formula, space group, method, result
fluoborite (Mg3(BO3)F3), -, DFT-r2SCAN, hole effective mass in the ab plane 46 m0; mh* along c 49 m0
C15H13ClN4O2, P-1, r2SCAN+rVV10, "m*h,a 7.2 m0"
Rb2(SH)Br, P21/m, r2SCAN+rVV10, effective mass of holes in the b direction 2.8 m0; hole eff. mass (20° from bc-plane normal) 12 m0; mh* (20° from c) 18 m0
C14H18BrNO3, P-1, r2SCAN+rVV10, effective mass of holes at 6° to the a-axis 8.1 m0; hole effective mass at 6 degrees from the direction perpendicular to the ab plane 26 m0
LiCdSBr, P3m1, r2SCAN+rVV10, hole effective mass in the ab plane 0.61 m0; mh* along c 16 m0
K3NaPu2O9, P-3m1, DFT-r2SCAN, hole effective mass in the ab plane 5.8 m0; mh* along c 2.0 m0
C13H9BrO, P-1, r2SCAN+rVV10, effective mass of holes at an angle of 28° to [111] 19 m0; effective mass of holes at an angle of 4° to [10−1] 25 m0
Rb3Ac2US6, C2/m, r2SCAN+rVV10, effective mass of holes at 3° to the a-axis 27 m0; effective mass of holes in the b direction 29 m0